tetragonal calcium iridium gold carbide Ca2IrAuC (P4/mmm) by r²SCAN -> T_vis of a 10 nm film 41 %, bandwidth of hyperbolic dispersion 0.14 eV, mean ε2 over 800–2500 nm (interband only, no Drude term) 14
monoclinic calcium bismuth palladium oxide Ca2BiPdO6 (P2_1/c) by r²SCAN -> T_vis of a 10 nm film 59 %, bandwidth of hyperbolic dispersion 0.00 eV, mean ε2 over 800–2500 nm (interband only, no Drude term) 3.9
hexagonal K2Ag intermetallic (P6/mmm) by r²SCAN -> T_vis of a 10 nm film 53 %, bandwidth of hyperbolic dispersion 0.14 eV, mean ε2 over 800–2500 nm (interband only, no Drude term) 9.2